{"compound": "monoclinic RbCrP2Se2S5", "space_group": "C2", "method": "r2SCAN+rVV10", "calculated smallest direct gap [eV]": 1.95}
{"compound": "GaAlP2", "space_group": "R3m", "system": "holes", "method": "r2SCAN + spin-orbit coupling", "thermopower at 600 K for a doping level of 1e+18 cm⁻³ [uV/K]": 652, "thermopower at 600 K for a doping level of 1e+19 cm⁻³ [uV/K]": 454, "thermopower at 600 K for a doping level of 1e+20 cm⁻³ [uV/K]": 262, "thermopower at 600 K for a doping level of 1e+21 cm⁻³ [uV/K]": 98}